r2SCAN+SOC predicts that negative charge carriers (e⁻) in vacancy-ordered double perovskite cesium platinum iodide (remark: The undoped crystal's own electrons and holes change the coefficient by 10 μV/K or more up to 10¹⁸ per cm³ at 600 K and up to 10¹⁹ at 900 K, and the second set's often at heavier doping and lower temperature too. Those values hang on the gap, and on giving electrons and holes the same relaxation time. r2SCAN usually makes a gap too narrow. HSE06 gives these bands a gap of 1.04 eV) has a highest power factor over relaxation time (300 K) of 7.3 ×10¹⁰ W/(m K² s), a highest power factor over relaxation time (600 K) of 19 ×10¹⁰ W/(m K² s) and a highest power factor over relaxation time (900 K) of 29 ×10¹⁰ W/(m K² s).

r2SCAN+SOC predicts that electrons in SrV2O6 in C2/c has a highest power factor over relaxation time (300 K) of 14 ×10¹⁰ W/(m K² s), a highest power factor over relaxation time (600 K) of 25 ×10¹⁰ W/(m K² s) and a highest power factor over relaxation time (900 K) of 25 ×10¹⁰ W/(m K² s).

HSE06+SOC gives hole transport in strontium palladium oxide (Sr₄PdO₆) in R-3c a highest power factor over relaxation time (300 K) of 8.0 ×10¹⁰ W/(m K² s), a highest power factor over relaxation time (600 K) of 14 ×10¹⁰ W/(m K² s) and a highest power factor over relaxation time (900 K) of 17 ×10¹⁰ W/(m K² s).

r2SCAN+SOC gives negative charge carriers (e⁻) in nickel palladium sulfide (NiPd₃S₄) in P4₂/m (remark: The undoped crystal's own electrons and holes change the coefficient by 10 μV/K or more up to 10¹⁸ per cm³ at 300 K, up to 10¹⁹ at 600 K and up to 10²⁰ at 900 K, and the second set's often at heavier doping and lower temperature too. Those values hang on the gap, and on giving electrons and holes the same relaxation time. r2SCAN usually makes a gap too narrow. HSE06 gives these bands a gap of 1.06 eV) a highest power factor over relaxation time (with a coefficient of at least 100 microvolt per K, 300 K) of 3.6 ×10¹⁰ W/(m K² s) and a highest power factor over relaxation time (with a coefficient of at least 100 microvolt per K, 600 K) of 12 ×10¹⁰ W/(m K² s).